DFT results

## NbBiO4 (Cmc21)
r2SCAN results
percent change of axes for 1 percent of volume (a): 0.02
percent change of axes for 1 percent of volume (b): 0.48
percent change of axes for 1 percent of volume (c): 0.50

## YZrZn4 (Pmmm)
r2SCAN results
width of hyperbolic range: 0.00 eV
mean interband ε2 from 800 to 2500 nm: 27